Computed values

crystal; symmetry; method; result
Rh₄Fe; I4/mmm; MACE-MPA-0 (machine-learned potential); "unit cell volume 138.7 Å³; number of atoms in the cell 10"
CdMn2Te3; P3m1; PBE; "unit cell volume (12 atoms) 306.1 Å³; volume per atom 25.51 Å³"
PtPdGeSi; Pmn2₁; r²SCAN; "cell volume V (Z = 2) 125.0 Å³; volume per atom 15.63 Å³"
Cd5SeS4; Cmc21; HSE06+D3; "unit cell volume (40 atoms) 1005 Å³; volume per atom 25.13 Å³"